Computed values

r2SCAN+rVV10 run on 2L-NbMoS4 finished: out-of-plane interlayer force constant per unit area = 85.5 GPa/nm, tangential stiffness = 22.8 GPa/nm, spacing between the closest atomic planes of the two layers = 2.95 angstrom
DFT-r2SCAN run on Cu4SnSb in F-43m, cubic finished: ⟨q_Bader⟩(Cu) = -0.08 e, ⟨q_Bader⟩(Sn) = 0.31 e, ⟨q_Bader⟩(Sb) = 0.01 e
r2SCAN+U run on FeSnF4 in P-1, triclinic finished: average QTAIM atomic volume of Fe = 9.8 Å³, average QTAIM atomic volume of Sn = 20.2 Å³, average QTAIM atomic volume of F = 13.4 Å³
r2SCAN+rVV10 run on Tl2Cu2MnTe4 in C2/m, monoclinic finished: ω_p = 2.84 eV, root mean square (RMS) electron velocity on the Fermi surface = 4.24 ×10⁵ m/s, figure of merit ρ_0λ = 28.6 ×10⁻¹⁶ Ω m², ħω_p,min = 1.98 eV, maximum plasma energy ħω_p = 3.64 eV, ρλ product along the best axis = 18.6 ×10⁻¹⁶ Ω m²